crystal, space group, system, method, remark, result
tetragonal Co2 Cs1 F6, I4_1/amd, -, r2SCAN+U, -, average volume per atom 15 Å³/atom
wolframite-type scandium orthoniobate, P2/c, -, DFT (r2SCAN), -, "a-axis lattice thermal conductivity at 300 K (r2SCAN, phonon BTE) 8.78 W/(m·K); lattice thermal conductivity along the b axis at 300 K (BTE, r2SCAN) 5.70 W/(m·K); c-axis phonon thermal conductivity κph at T = 300 K (Boltzmann transport equation, r²SCAN meta-GGA) 10.46 W/(m·K); MFP below which phonons contribute 50% of κ_lat at 300 K (r²SCAN, BTE) 22.8 nm; mean κ_lat at 300 K with no phonon–isotope scattering (r2SCAN phonon BTE) 8.32 W/(m·K); r2SCAN BTE 4ph share of heat-carrying phonon scattering at T = 300 K 4.0 %"
wurtzite-stannite Cu2HgGeS4, Pmn2_1, -, DFT (r2SCAN), -, occupation n_3d per Cu atom 9.7; DOS-weighted average of E − E_VBM over occupied Cu 3d states -1.88 eV; occupation n_5d per Hg atom 10; DOS-weighted average of E − E_VBM over occupied Hg 5d states -7.37 eV; occupation n_4s per Ge atom 1.2; DOS-weighted average of E − E_VBM over occupied Ge 4s states -10.96 eV
LaTaON2, Pna21, (100) surface, DFT (r2SCAN), -, surface energy σ 1.5 J m⁻²
CaYP7O20, C2/c, -, DFT (r2SCAN), -, formation energy per atom -2.6 eV per atom
tetragonal Cu4 Mg1 Sb2, P4_2/mnm, -, DFT (r2SCAN), -, free-carrier plasma frequency 3.68 eV; square root of the mean-square Fermi velocity 6.60 ×10⁵ m/s; interconnect figure of merit ρλ 25.3 ×10⁻¹⁶ Ω m²; minimum plasma energy ħω_p 3.03 eV; largest principal plasma frequency 4.71 eV; figure of merit ρλ along the optimal transport axis 16.5 ×10⁻¹⁶ Ω m²
tetragonal Ge4 Pd3 Si1 Sr2, P-4m2, -, DFT (r2SCAN), -, ρλ product along the least favorable axis 54.8 ×10⁻¹⁶ Ω m²
Nb3C4, Immm, -, DFT (PBEsol), -, "near-Fermi-level density of states (DOS, window half-width ≈ 0.2 eV) 0.451 states/eV per atom; GH 118.4 GPa; Hill-averaged Young's modulus 311.2 GPa; Voigt-Reuss-Hill Poisson ratio ν_VRH 0.314; longitudinal acoustic velocity (polycrystalline average) 7.573 km s⁻¹; transverse elastic wave velocity in the polycrystal 3.941 km s⁻¹"
monoclinic Br3 Lu2, C2/m, -, r2SCAN+rVV10, -, effective mass of electrons 1.40 m₀
SrAgP, P63/mmc, Sr 3d5/2 core level, hybrid DFT (HSE06), -, core-level binding energy referenced to the VBM 132.72 eV
triclinic C8H15AlN4O8P2, P-1, -, r2SCAN+rVV10, -, effective mass of electrons 9.60 m₀
ScCo6Ge4, P-6m2, -, DFT (r2SCAN), "metallic, and in good metals electrons carry most of the heat", "bulk-to-shear modulus ratio 2.06; compressional wave velocity 5.64 km s⁻¹; transverse speed of sound 3.07 km s⁻¹; average speed of sound 3.42 km s⁻¹; θ_Debye 434 K; κL,min 1.2 W/(m·K)"
tetragonal Ba2 F2 Te2 Zn1, P-4m2, -, DFT (PBEsol), -, effective mass of electrons 0.26 m₀
rhombohedral ordered In0.5Ga0.5F3, R-3, T = 300 K, DFT (r2SCAN), -, lattice thermal conductivity along the a axis 5.8 W/(m·K); lattice thermal conductivity along the b axis 5.8 W/(m·K); lattice thermal conductivity along the c axis 8.1 W/(m·K)
trigonal Mo1 Na1 Np1 O6, P-31c, -, DFT (r2SCAN), -, Np atomic magnetic moment μ(Np) 1.49 Bohr magnetons; Mo atomic magnetic moment μ(Mo) 0.30 Bohr magnetons; O atomic magnetic moment μ(O) -0.06 Bohr magnetons
rock-salt strontium monoxide, -, "Cl_O center, at the chemical potential limit most favorable to the defect", r2SCAN with HSE06 band edges, further charges may be stable, defect formation energy E^f for a mid-gap Fermi level -0.11 eV
rhombohedral K3 O6 Rh2, R-3, -, DFT (r2SCAN), -, Fermi-level density of states 0.11 per eV per atom
monoclinic potassium hexaiodotellurate(IV), P2_1/c, "V_K center, assuming phase equilibrium with the bulk decomposition products", r2SCAN+rVV10 with HSE06 band edges, further charges may be stable, formation energy in the +1 charge state with the Fermi level at the valence band maximum 1.17 eV; formation energy in the 0 charge state with the Fermi level at the valence band maximum 1.15 eV; formation energy in the -1 charge state with the Fermi level at the valence band maximum 1.62 eV
tetragonal Ir1 Rh1, P4/mmm, -, DFT (r2SCAN), -, ρλ product along the least favorable axis 3.91 ×10⁻¹⁶ Ω m²
Ba2InGe2, P4/mbm, -, DFT (r2SCAN), -, ρλ product along the least favorable axis 38.0 ×10⁻¹⁶ Ω m²
Ho2Te4O11, C2/c, -, DFT (r2SCAN), -, αh 4.25; hole polaron binding energy 233 meV; average energy of the polar longitudinal-optic modes 51 meV
tetragonal Co1 Ge2 Ni9, P4/mmm, -, DFT (r2SCAN), -, modulus of elasticity in shear 97.9 GPa; Young's modulus 255 GPa; Poisson's ratio ν 0.30; theoretical density 9.28 g/cm^3; bulk modulus 213 GPa; elastic anisotropy index Aᵁ 0.39
rhombohedral O9 Re2 Sr3, R-3m, -, DFT (r2SCAN), -, mean net atomic charge of Sr from Bader analysis 1.66 e; mean net atomic charge of Re from Bader analysis 2.79 e; mean net atomic charge of O from Bader analysis -1.17 e
rhombohedral Cr5 O14 Sr5, R-3m, -, a test of r2SCAN+U's magnetic order (no splitting calculated), not an altermagnet, mean altermagnetic spin-splitting energy calculated with the HSE06 hybrid functional 0.000 eV
rhombohedral C2 In1 Na1 O6, R-3, -, DFT (r2SCAN), -, VB1–VB2 splitting 0.00 eV
Ga2 Mg2 S5, -, "2D sheet, untwisted bilayer, S over a subsurface S site of the other layer", HSE06+D3, -, theoretical minimum direct band gap 2.470 eV; interlayer binding energy of the bilayer 0.212 J m⁻²
tetragonal ordered Ba0.25Sr0.75S(110) surface, P4/mmm, "BaSr3S4-terminated, with BaSr3S4 beneath, from the bulk band edges", hybrid DFT (HSE06), -, surface electron affinity χ 1.8 eV
Fm-3m HfN(100)/Fm-3m BaS(100) contact, -, -, r2SCAN+rVV10 with HSE06 band edges, this method failed a lab check: a barrier's change between two metals on one substrate, Schottky barrier height for electrons 0.0336 eV; Schottky barrier height for holes 3.03 eV
tetragonal Mo1 W8, I4/mmm, -, DFT (r2SCAN), -, average volume per atom 16 Å³/atom
gamma-titanium monoaluminide, -, -, DFT (LDA), -, lowest zone-centre optic mode frequency (negative when imaginary) 274.4 1/cm
cubic As7 Bi1 Ga8, F-43m, -, hybrid DFT (HSE06), -, theoretical bandgap energy 0.6 eV
tetragonal B2 Fe3, P4/mbm, -, r2SCAN with spin-orbit coupling in second variation, -, orbital moment mL of the most magnetic atom calculated with r²SCAN 0.052 Bohr magnetons